Simulation summary

Pd<sub>6</sub>Au<sub>2</sub>Ga [P4<sub>2</sub>/mnm] | r²SCAN | Ga 4p PDOS per atom integrated over occupied states: 2.0 | occupied Ga 4p band centre relative to E<sub>F</sub>: -4.04 eV
MgInTiS<sub>4</sub> [Imma] | r²SCAN | electron effective mass along the a axis: 0.50 mₑ | electron effective mass along the b axis: 1.5 mₑ | effective electron mass in the c direction: 1.7 mₑ
Ta<sub>2</sub>Co<sub>3</sub>Ni<sub>2</sub> [C2/m] | r²SCAN | d ln M/d ln V: 3.53 | B: 181 GPa
Cs<sub>3</sub>Sc<sub>2</sub>PuTe<sub>6</sub> [C2/m] | r²SCAN+rVV10 | mean net atomic charge of Cs from Bader analysis: 0.75 e | mean net atomic charge of Sc from Bader analysis: 1.73 e | mean net atomic charge of Pu from Bader analysis: 1.61 e | mean net atomic charge of Te from Bader analysis: -1.22 e
ScZr<sub>2</sub>Ni<sub>9</sub> [R-3m] | r²SCAN | volume per atom: 13 Å³ per atom
Gd<sub>2</sub>B<sub>4</sub>O<sub>9</sub> [P-1] | r²SCAN | Gd 5d PDOS per atom integrated over occupied states: 1.1 | DOS-weighted average of E − E<sub>VBM</sub> over occupied Gd 5d states: -2.82 eV | Gd 4f PDOS per atom integrated over occupied states: 7.1 | DOS-weighted average of E − E<sub>VBM</sub> over occupied Gd 4f states: -2.43 eV | B 2p PDOS per atom integrated over occupied states: 1.0 | DOS-weighted average of E − E<sub>VBM</sub> over occupied B 2p states: -5.34 eV
Al<sub>2</sub>GeO<sub>5</sub> [Cmcm] | r²SCAN | Al-projected mean phonon frequency: 424 cm⁻¹ | Ge-projected mean phonon frequency: 290 cm⁻¹ | O-projected mean phonon frequency: 517 cm⁻¹
Dy<sub>3</sub>FeGaSe<sub>7</sub> [P6<sub>3</sub>] | r²SCAN | compression modulus: 57 GPa